Calculated properties

When Be4Si2O7(OH)2 (space group Cmc21) is calculated with DFT (r2SCAN), the formation energy is -2.67 eV per atom. We ran HSE12+SOC on VNb3N4(11-20) surface (space group P3m1, trigonal) (4.7 Å slab) (remark: doubtful) and found that its computed band gap is 0.63 eV. We ran vdW-DF3-opt2 on Sn2HfSe6 (space group P-3m1, trigonal) and found that its lowest optical phonon at the zone centre (negative if imaginary) is 17.05 cm⁻¹. When SnHf2S4Se2 (space group Cm, monoclinic) is calculated with HSE06+D3(BJ), the volume is 22.6 Å³ per atom.